{"compound": "BaSi₂O₅", "space_group": "Cmce", "method": "QSGW with the vertex", "bandgap Eg (QSGW + vertex) [eV]": 8.46, "vertex-corrected QSGW direct band gap [eV]": 8.46}